Computed values

Formula & Space group & Method & Remark & Result \\
\hline
PtCu8 & P-3m1 & DFT-r2SCAN & - & total spin moment per formula unit 0.00 μB \\
WCoPt$_{6}$ & Fmmm & HISS & another spin order may be lower & total magnetic moment per formula unit 2.95 μB \\